Ag2CdGeTe2Se2 in C2, Sb on Ge's site, in the growth that favours it most | r2SCAN+rVV10 with HSE06 band edges | formation energy ΔEf with the Fermi level at the center of the bandgap: 1.04 eV
magnesium aluminum selenide (MgAl2Se4) in R-3m, beryllium dopant on an aluminum site, in the growth regime where the defect forms most readily | r2SCAN+rVV10 with HSE06 band edges (remark: further charges may be stable) | formation energy ΔEf with the Fermi level at the center of the bandgap: 0.08 eV